DFT results

1. SrCa₂PdO₅ (space group Immm, no. 71): DFT (r2SCAN) G-modulus 64.8 GPa, E-modulus 166 GPa, Poisson's ratio 0.28, density ρ 4.87 g/cm³, bulk modulus 128 GPa, A^U 2.3
2. Sr₃SbAs (space group Pmmn, no. 59): r2SCAN+rVV10 G-modulus 22.1 GPa, E-modulus 55.0 GPa, Poisson's ratio 0.25, density ρ 4.34 g/cm³, bulk modulus 35.6 GPa, A^U 0.26
3. ThGeO4 (space group I41/a): r2SCAN+rVV10 G-modulus 72 GPa, E-modulus 193 GPa
4. Ca₂ScWO₆ (space group C2/m, no. 12): r2SCAN+U G-modulus 79.9 GPa, E-modulus 207 GPa, Poisson's ratio 0.29, density ρ 5.50 g/cm³, bulk modulus 167 GPa, A^U 0.33
5. Ti₃W₂ReSi₁₂ (space group P6₄22, no. 181): DFT (r2SCAN) G-modulus 156 GPa, E-modulus 369 GPa
6. K₂AuSb (space group Cmcm, no. 63): r2SCAN+rVV10 G-modulus 9.4 GPa, E-modulus 24.5 GPa, Poisson's ratio 0.31, density ρ 5.01 g/cm³, bulk modulus 20.0 GPa, A^U 2.4
7. C8H12BrN3O3S (space group P21): r2SCAN+rVV10 G-modulus 6.4 GPa, E-modulus 17.1 GPa, Poisson's ratio 0.34, density ρ 1.90 g/cm³, bulk modulus 16.5 GPa, A^U 1.2
8. Tb(SO₄)(OH) (space group P2₁/c, no. 14): DFT (r2SCAN) G-modulus 41.4 GPa, E-modulus 104 GPa, Poisson's ratio 0.26, density ρ 5.08 g/cm³, bulk modulus 67.7 GPa, A^U 0.43
9. BaScPd₂Ga₂ (space group P-3m1, no. 164): DFT (r2SCAN) G-modulus 14.7 GPa, E-modulus 41.1 GPa, Poisson's ratio 0.40, density ρ 6.67 g/cm³, bulk modulus 66.1 GPa, A^U 4.1
10. Y₃Sc₃RhSi₂ (space group Amm2, no. 38): DFT (r2SCAN) G-modulus 47.7 GPa, E-modulus 120 GPa, Poisson's ratio 0.26, density ρ 4.57 g/cm³, bulk modulus 82.3 GPa, A^U 0.28
11. Ti₂Nb₆Mo (space group P-1, no. 2): DFT (r2SCAN) G-modulus 43.3 GPa, E-modulus 120 GPa, Poisson's ratio 0.38, density ρ 7.90 g/cm³, bulk modulus 165 GPa, A^U 0.41
12. Zr₅CuSb₃ (space group P6₃/mcm, no. 193): DFT (r2SCAN) G-modulus 74 GPa, E-modulus 185 GPa